DFT results

At the r2SCAN meta-GGA level, LiCaGa4 (P-6m2, No. 187) shows a distance to the convex hull of 2 meV per atom, a cohesion energy of 2.96 eV atom⁻¹, a D(EF) of 0.37 per eV per atom, a Sommerfeld parameter γ from the bare DOS at EF of 5.22 mJ/(mol K²) and a density of 4.74 g/cm^3.
At the r2SCAN meta-GGA level, BaNiIn3 (I4mm, No. 107) shows a distance to the convex hull of 90 meV per atom, a cohesion energy of 3.17 eV atom⁻¹, a D(EF) of 0.60 per eV per atom, a Sommerfeld parameter γ from the bare DOS at EF of 7.05 mJ/(mol K²) and a density of 6.95 g/cm^3.
At the r2SCAN meta-GGA level, BaAg2In4 (Cmmm) shows a distance to the convex hull of 92 meV per atom, a cohesion energy of 2.76 eV atom⁻¹, a D(EF) of 0.34 per eV per atom, a Sommerfeld parameter γ from the bare DOS at EF of 5.67 mJ/(mol K²) and a density of 7.25 g/cm^3.
According to r2SCAN+rVV10, Co3RhSe8 (C2/m, No. 12) has a distance to the convex hull of 68 meV per atom, a cohesion energy of 3.87 eV atom⁻¹, a D(EF) of 0.62 per eV per atom, a Sommerfeld parameter γ from the bare DOS at EF of 17.5 mJ/(mol K²) and a density of 6.94 g/cm^3.
According to r2SCAN meta-GGA, SrPdAu2Ge (Imm2, No. 44) has a distance to the convex hull of 62 meV per atom, a cohesion energy of 3.91 eV atom⁻¹, a D(EF) of 0.40 per eV per atom, a Sommerfeld parameter γ from the bare DOS at EF of 4.75 mJ/(mol K²), a density of 10.43 g/cm^3 and a spin-orbit-corrected formation energy per atom of -0.594 eV atom⁻¹.
At the r2SCAN meta-GGA level, ZrPdGa2 (P4/mmm, No. 123) shows a distance to the convex hull of 99 meV per atom, a cohesion energy of 4.50 eV atom⁻¹, a D(EF) of 0.46 per eV per atom, a Sommerfeld parameter γ from the bare DOS at EF of 4.32 mJ/(mol K²) and a density of 8.36 g/cm^3.
According to r2SCAN meta-GGA, SrMg6Zn3 (P2_1/m, No. 11) has a distance to the convex hull of 32 meV per atom, a cohesion energy of 1.74 eV atom⁻¹, a D(EF) of 0.39 per eV per atom, a Sommerfeld parameter γ from the bare DOS at EF of 9.2 mJ/(mol K²) and a density of 3.21 g/cm^3.
At the r2SCAN meta-GGA level, Nb6V3Ni3C2 (Imm2, No. 44) shows a distance to the convex hull of 0.0 meV per atom, a cohesion energy of 6.22 eV atom⁻¹, a D(EF) of 0.60 per eV per atom, a Sommerfeld parameter γ from the bare DOS at EF of 19.9 mJ/(mol K²) and a density of 7.91 g/cm^3.